First-principles data

Calculations on Ti3Co4 (space group I4/mmm, tetragonal) with r²SCAN (remark: doubtful: two programs disagree under PBEsol; another spin order may be lower) yield a net magnetic moment per f.u. of 5.05 μB.